## monoclinic EuGa3(BO3)4 in C2
r²SCAN results
nearest-neighbour B–O distance: 1.36 Å
nearest-neighbour Ga–O distance: 1.91 Å
nearest-neighbour Eu–O distance: 2.33 Å